First-principles data

We ran PBEsol on Pd2AlIn3 in Pn-3m and found that its mean linear thermal expansivity at 300 K is 13.27 ppm/K, its Grüneisen γ(300 K) is 1.962, its constant-pressure heat capacity (Cp) at 300 K is 149.22 J/(mol K) and its S at 298.15 K is 238.38 J/(mol K).